{"formula": "Ba3Ga2Ge4", "sg": "C2/m", "xc": "r2SCAN", "energy above the hull (EAH) [meV per atom]": 23, "cohesive energy (E_coh) [eV/atom]": 3.65, "electronic DOS g(E_F) [per eV per atom]": 0.49, "unrenormalised electronic heat capacity coefficient [mJ/(mol K²)]": 10.35, "calculated density [g/cc]": 5.58}
{"formula": "tetragonal La5SnGe2", "sg": "I4/mcm", "xc": "r2SCAN", "energy above the hull (EAH) [meV per atom]": 14, "cohesive energy (E_coh) [eV/atom]": 4.68, "electronic DOS g(E_F) [per eV per atom]": 0.86, "unrenormalised electronic heat capacity coefficient [mJ/(mol K²)]": 16.16, "calculated density [g/cc]": 6.30, "heat of formation with spin-orbit effects included [eV/atom]": -0.848}
{"formula": "cubic Cs2IrBr6", "sg": "Fm-3m", "xc": "r2SCAN+rVV10", "energy above the hull (EAH) [meV per atom]": 0.0, "cohesive energy (E_coh) [eV/atom]": 3.17, "electronic DOS g(E_F) [per eV per atom]": 0.30, "unrenormalised electronic heat capacity coefficient [mJ/(mol K²)]": 6.39, "calculated density [g/cc]": 5.30, "heat of formation with spin-orbit effects included [eV/atom]": -1.186}
{"formula": "antiperovskite Fe3NiN", "xc": "PBEsol+DMFT", "Sommerfeld coefficient γ [mJ/(mol K²)]": 119.30}